1. BiCuO3 in P2_1/c: DFT-r2SCAN vibrational entropy at 50 K 13.5 J/(mol K), vibrational entropy at 100 K 37.0 J/(mol K), vibrational entropy at 200 K 80.5 J/(mol K), vibrational entropy at 298 K 116.5 J/(mol K), vibrational entropy at 600 K 193.0 J/(mol K), vibrational entropy at 1000 K 254.0 J/(mol K)
2. Zr3Pd4In2 in P-3m1: DFT-r2SCAN energy above the convex hull 68 meV atom⁻¹, energy of cohesion 4.92 eV atom⁻¹, N(E_F) 0.48 per eV per atom, band value of the electronic specific heat coefficient 10.26 mJ/(mol K²), mass density 9.35 g/cm3
3. CaCo2SiP in I4mm: PBEsol+DMFT electronic specific heat coefficient 10.610 mJ/(mol K²)
4. CaCo2Si2 in I4/mmm, (100) surface, 5.8 Å slab: PBEsol+DMFT electronic specific heat coefficient 16.865 mJ/(mol K²)
5. Co5Ni4Pt in P1: DFT-r2SCAN energy above the convex hull 45 meV atom⁻¹, energy of cohesion 4.81 eV atom⁻¹, N(E_F) 0.89 per eV per atom, band value of the electronic specific heat coefficient 21.0 mJ/(mol K²), mass density 10.76 g/cm3, formation energy per atom including spin-orbit coupling -0.016 eV atom⁻¹
6. NbRu in P4/mmm: DFT-r2SCAN energy above the convex hull 94 meV atom⁻¹, energy of cohesion 6.58 eV atom⁻¹, N(E_F) 1.14 per eV per atom, band value of the electronic specific heat coefficient 5.38 mJ/(mol K²), mass density 10.19 g/cm3
7. In3AsSb2 in P3m1: DFT-r2SCAN lowest Γ-point phonon frequency excluding acoustic modes (imaginary reported as negative) 32.31 cm⁻¹, direction-averaged CLTE at 300 K 6.069 ×10⁻⁶ K⁻¹, Grüneisen parameter at 300 K 0.711, isobaric heat capacity at 300 K 145.08 J/(mol K), S at 298.15 K 251.70 J/(mol K)
8. YOs2Si2 in I4/mmm: DFT-r2SCAN molar heat capacity at constant volume at 50 K 28.5 J/(mol K), molar heat capacity at constant volume at 100 K 63.0 J/(mol K), molar heat capacity at constant volume at 200 K 97.0 J/(mol K), molar heat capacity at constant volume at 298 K 110.0 J/(mol K), molar heat capacity at constant volume at 600 K 120.5 J/(mol K), molar heat capacity at constant volume at 1000 K 123.0 J/(mol K)
9. CuPt3O8 in R-3m: r2SCAN+rVV10 molar heat capacity at constant volume at 50 K 30 J/(mol K), molar heat capacity at constant volume at 100 K 73 J/(mol K), molar heat capacity at constant volume at 200 K 158 J/(mol K), molar heat capacity at constant volume at 298 K 215 J/(mol K), molar heat capacity at constant volume at 600 K 274 J/(mol K), molar heat capacity at constant volume at 1000 K 289 J/(mol K)
10. Zr6MoSn in Pm-3: PBEsol+DMFT electronic specific heat coefficient 28.584 mJ/(mol K²)
11. FeSeS in Pmn21: DFT-r2SCAN vibrational entropy at 50 K 1.8 J/(mol K), vibrational entropy at 100 K 12.3 J/(mol K), vibrational entropy at 200 K 41.4 J/(mol K), vibrational entropy at 298 K 65.4 J/(mol K), vibrational entropy at 600 K 113.7 J/(mol K), vibrational entropy at 1000 K 150.9 J/(mol K)
12. dirubidium trisulfide (Rb2S3) in Cmc2_1: r2SCAN+rVV10 vibrational entropy at 50 K 35.5 J/(mol K), vibrational entropy at 100 K 86.0 J/(mol K), vibrational entropy at 200 K 154.5 J/(mol K), vibrational entropy at 298 K 199.5 J/(mol K), vibrational entropy at 600 K 283.5 J/(mol K), vibrational entropy at 1000 K 346.5 J/(mol K)
13. BaRhIr2Ga4 in R-3m: DFT-r2SCAN energy above the convex hull 69 meV atom⁻¹, energy of cohesion 4.72 eV atom⁻¹, N(E_F) 0.39 per eV per atom, band value of the electronic specific heat coefficient 7.36 mJ/(mol K²), mass density 10.03 g/cm3, formation energy per atom including spin-orbit coupling -0.577 eV atom⁻¹
14. MgAu3Al5 in Imm2, temperature: 1250, phases: both: DFT-r2SCAN enthalpy of fusion at 1250 K from ab initio molecular dynamics 234.9 kJ/mol, AIMD relative volume change from crystal to melt at 1250 K 1.3 %, density in the molten state at 1250 K (DFT-MD) 6.97 g/cm3, AIMD DOS at E_F of the melt at 1250 K 0.35 per eV and atom, AIMD crystal volume at 1250 K 19.59 Å^3/atom
15. L12 TiIr3: PBEsol+DMFT electronic specific heat coefficient 6.228 mJ/(mol K²)
16. Ag3Al5S9 in P2_1: a learned potential, harmonic, on a structure that the potential relaxed and DFT didn't edge ratio ν_high/ν_low of the lowest-lying vibrational band gap predicted by an ML potential (1 for a gapless spectrum) 1.07, E_ZP (ML potential) 46.4 meV atom⁻¹, MLIP vibrational entropy S_vib at 298 K 488 J/(mol K)
17. 74.2HfO2–19.5Y2O3–6.3Ta2O5 glass (mol%): r2SCAN+rVV10 (remark: a learned potential made the glass) vibrational entropy at 300 K 2.49 k_B per atom, zero-point energy 65.7 meV atom⁻¹
18. YHfTiIr2 in F222: PBEsol+DMFT electronic specific heat coefficient 11.485 mJ/(mol K²)
19. SrPtPdO6 in P312, (11-20) surface, 7.8 Å slab: PBEsol+DMFT electronic specific heat coefficient 9.135 mJ/(mol K²)
20. HfMoSi2C4 in P3m1: PBEsol+DMFT electronic specific heat coefficient 4.672 mJ/(mol K²)
21. BaNb2Co2As4 in Pmna: PET-OMat, harmonic, at constant volume, on a structure that the potential relaxed and DFT didn't constant-volume heat capacity C_V at 298 K (MLIP, harmonic approximation) 212.4 J/(mol K)
22. La5IrAu2 in Pbam: DFT-r2SCAN energy above the convex hull 16 meV atom⁻¹, energy of cohesion 4.93 eV atom⁻¹, N(E_F) 1.01 per eV per atom, band value of the electronic specific heat coefficient 19.12 mJ/(mol K²), mass density 8.82 g/cm3, formation energy per atom including spin-orbit coupling -0.740 eV atom⁻¹
23. TaRu in Cmmm: DFT-r2SCAN energy above the convex hull 52 meV atom⁻¹, energy of cohesion 7.50 eV atom⁻¹, N(E_F) 0.81 per eV per atom, band value of the electronic specific heat coefficient 3.82 mJ/(mol K²), mass density 14.89 g/cm3, formation energy per atom including spin-orbit coupling -0.387 eV atom⁻¹ [measured: TaRu (L1_0, P4/mmm): density = 14.83 g/cm³]
24. SrBi2SnS6 in R3: r2SCAN+rVV10 molar heat capacity at constant volume at 50 K 85 J/(mol K), molar heat capacity at constant volume at 100 K 160 J/(mol K), molar heat capacity at constant volume at 200 K 218 J/(mol K), molar heat capacity at constant volume at 298 K 234 J/(mol K), molar heat capacity at constant volume at 600 K 245 J/(mol K), molar heat capacity at constant volume at 1000 K 248 J/(mol K)